## CaTa4O11 (P6322)
hybrid DFT (HSE06) results
net moment: 0.00 μB/atom